| Crystal | Symmetry | System | Functional | Remark | Result |
|---|---|---|---|---|---|
| CaAs2S4 | P1 | - | r2SCAN+rVV10 | - | distance between the nearest arsenic and sulfur atoms 2.16 Å; distance between the nearest calcium and sulfur atoms 2.80 Å |
| orthorhombic NaY(SeO3)2 | Pna2_1, orthorhombic | - | r²SCAN | - | average Bader volume of Na 9.4 Å³; average Bader volume of Y 12.5 Å³; average Bader volume of Se 14.9 Å³; average Bader volume of O 15.9 Å³ |
| rutile MoO2 | P42/mnm | - | r2SCAN+U | - | average vibrational frequency of the molybdenum atoms 243 cm-1; average vibrational frequency of the oxygen atoms 435 cm-1 |
| D019 MoRh3 | P63/mmc | (0001) surface, ending in MoRh3 over MoRh3 | r²SCAN | - | half the trace of the surface stress tensor (tensile positive) 3.5 N/m |
| hexagonal Cr4CP2 | P-62m, hexagonal | - | r²SCAN | - | volume 11.8 Å3/atom |
| hexagonal InGaO3(10-12)/cubic sodium sulfide (110) | - | - | r2SCAN+rVV10 with HSE06 band edges | - | valence band offset E_v(InGaO3) − E_v(Na2S) -1.51 eV; conduction band offset E_c(InGaO3) − E_c(Na2S) -1.80 eV |
| triclinic CaFe4(PO4)4 | P1, triclinic | - | r2SCAN+U and HSE06 | signs depend on the cell's orientation | piezoelectric constant e31 -0.06 C/m2; piezoelectric constant e32 -0.06 C/m2; piezoelectric constant e33 -0.10 C/m2; piezoelectric constant e34 0.05 C/m2; piezoelectric constant e35 0.02 C/m2; piezoelectric constant e36 -0.06 C/m2 |
| tetragonal AgNiZn2 | P4/mmm, tetragonal | - | PBEsol | - | minimum optical phonon frequency ω_min at the Γ point (imaginary modes negative) 113.5 cm-1; phonon-limited basal-plane resistivity at room temperature 8.151 μΩ cm; c-axis ρ_e-ph at room temperature 6.339 μΩ cm; electron-phonon coupling strength λ 0.301; average distance an electron travels between collisions at room temperature 12.29 nm |
| ScMgCuAg | F-43m | - | r²SCAN | - | wavelength of the dip in reflectivity 580 nm; dip reflectivity R_dip 46 % |
| Sc2(SeO3)3 | P63/m | F on O's site, site 12i at 0.17 0.75 0.58 | r2SCAN with HSE06 band edges | - | transition level ε(+1/0) measured from the VBM 2.71 eV; transition level ε(+1/0) measured down from the CBM 3.01 eV; transition level ε(0/-1) measured from the VBM 3.53 eV; transition level ε(0/-1) measured down from the CBM 2.19 eV |
| Y5Ir4Au | P4/mmm | - | r²SCAN | - | unscreened Drude plasma energy 4.25 eV; minimum unscreened ħω_p over polarizations 4.17 eV; lowest bulk plasmon energy 11.30 eV; quasi-static Q_LSPR (−ε_1/ε_2) at 633 nm 1.0; solar absorptivity of the opaque material 37 %; luminous transmittance of a 10 nm thick film 50 % |
| tetragonal FeCo2Al3 | I4/mmm, tetragonal | ordered I4/mmm structure with 67% unlike-atom pairs | LDA | - | volume 11.0 Å3/atom |
| CrRh4CuAl2 | P4/mmm | - | r2SCAN with spin–orbit coupling | - | m_orb(Rh) for M ∥ a 0.003 μ_B; Rh orbital moment for magnetization along the c axis 0.002 μ_B |
| cubic ZrMn3Rh4 | Im-3m, cubic | - | r²SCAN | - | Rh quadrupolar asymmetry parameter η_Q 0.00 |
| tetragonal TiMo8 | I4/mmm, tetragonal | neutral hydrogen interstitial, 27-atom host supercell | LDA | - | mean density of states in a window of roughly ±0.4 eV centred on E_F 0.585 states/eV per atom |
| hexagonal Re3Fe | P6_3/mmc, hexagonal | - | PET-OMat-S (machine-learned potential) | - | formation enthalpy -0.02 eV atom⁻¹ |